Computed values

formula; space group; theory; remark; result
Ti2PdAl3; R-3m; EAM (force field); doubtful: it relaxed to a cell whose proportions differ from the given one's by over 8%; cell volume V (hexagonal axes, Z = 3) 306.8 Å³
Nb3V3C4; Amm2; hybrid DFT (HSE06); -; conventional cell volume (Z = 2) 212.9 Å³
InAl2Sb3; P3m1, trigonal; r2SCAN+rVV10; -; "unit cell volume 185.5 Å³; number of formula units Z 1"
Cd4BeS4Se; R3m, rhombohedral; DFT (r2SCAN); -; "unit cell volume (hexagonal axes) 714.3 Å³; number of atoms in the cell 30; volume per atom 23.81 Å³"
Rb3AuO; Pnma, orthorhombic; DFT (r2SCAN); -; cell volume V (20 atoms) 646.6 Å³
Sc3AgN; Imma, orthorhombic; DFT (r2SCAN); -; "volume of the unit cell 343.0 Å³; number of atoms in the cell 20"
B1 CaO; -; r2SCAN+rVV10; -; unit-cell volume (8 atoms) 109.0 Å³
InGa5N6; P3m1, trigonal; DFT (r2SCAN); -; conventional cell volume (12 atoms) 144.5 Å³
CoPtNi2Ge2; P4mm; SevenNet-0 (machine-learned potential); -; "unit cell volume 79.33 Å³; number of formula units Z 1"
alpha-B2O3; P3121; MACE-MPA-0 (machine-learned potential); -; unit cell volume (15 atoms) 152.7 Å³
Sn2Si3C4Ge; P3m1; PET-MAD-S 1.6 (machine-learned potential); -; "unit cell volume 144.8 Å³; number of formula units Z 1; volume per atom 14.48 Å³"
Mo4Sb; P4/nmm, tetragonal; DFT (r2SCAN); -; unit-cell volume (10 atoms) 179.0 Å³